Calculated properties

Crystal  Space group  Method  Remark  Result
molybdenum niobium titanium oxide (MoNbTi2O8)  C2/m, no. 12  r2SCAN  doubtful  unit-cell volume (24 atoms) 266.6 Å³; volume per atom 11.11 Å³
PbSSeSn  Cm, no. 8  MACE-MPA-0 (machine-learned potential)  -  unit-cell volume 456.2 Å³; number of atoms in the cell 16